Calculated properties

We ran r²SCAN on Bi2O2Se (space group P-3) and found that its density is 8.37 g/cm³, its energy above competing phases is 40 meV/atom and its cohesive energy is 3.56 eV/atom.

We ran r²SCAN on ScMn2Ni3Sb3 (space group Imm2) and found that its density is 7.24 g/cm³, its energy above competing phases is 42 meV/atom, its cohesive energy is 4.10 eV/atom and its states at Fermi level is 0.31 per eV per atom.

When Li2VO2N (space group Cmc2_1, no. 36) is calculated with r²SCAN+rVV10, the density is 2.90 g/cm³ and the cohesive energy is 5.16 eV/atom.

We ran r²SCAN+rVV10 on K4V5O14 (potassium vanadium oxide) (space group C2, no. 5) and found that its density is 2.83 g/cm³, its energy above competing phases is 44 meV/atom and its cohesive energy is 5.51 eV/atom.

When Tl2CdGeSe4 (space group I-42m, no. 121) is calculated with r²SCAN+rVV10, the density is 7.01 g/cm³ and the cohesive energy is 3.14 eV/atom. Measurements on it find a density of 6.995 g/cm³ (tetragonal, calculated from X-ray cell).

When Li4TiS3Br2 (space group Imm2, no. 44) is calculated with r²SCAN+rVV10, the density is 3.11 g/cm³, the energy above competing phases is 34 meV/atom and the cohesive energy is 3.96 eV/atom.

We ran r²SCAN on La3Pd3SbP2 (space group P6_3mc, no. 186) and found that its density is 7.47 g/cm³, its energy above competing phases is 43 meV/atom, its cohesive energy is 5.05 eV/atom and its states at Fermi level is 0.25 per eV per atom.

When Li7Ir6In3 (space group R-3m) is calculated with r²SCAN, the density is 11.16 g/cm³, the cohesive energy is 3.97 eV/atom and the states at Fermi level is 0.44 per eV per atom.

When SrPd2Al3 (space group P6/mmm) is calculated with r²SCAN, the density is 5.61 g/cm³, the energy above competing phases is 43 meV/atom, the cohesive energy is 4.17 eV/atom and the states at Fermi level is 0.51 per eV per atom.

We ran r²SCAN on Hf3Pt intermetallic (space group Pm-3n, no. 223) and found that its density is 15.59 g/cm³, its energy above competing phases is 75 meV/atom, its cohesive energy is 6.75 eV/atom and its states at Fermi level is 1.16 per eV per atom.

We ran GGA-PBE on RhPd8Pb intermetallic (space group P4/m, no. 83) and found that its density is 12.10 g/cm³, its energy above competing phases is 46 meV/atom, its cohesive energy is 3.90 eV/atom and its states at Fermi level is 1.25 per eV per atom.

When TaZn2 intermetallic (space group P6_3/mmc, no. 194) is calculated with r²SCAN, the density is 11.86 g/cm³, the energy above competing phases is -33 meV/atom, the cohesive energy is 3.79 eV/atom and the states at Fermi level is 0.32 per eV per atom.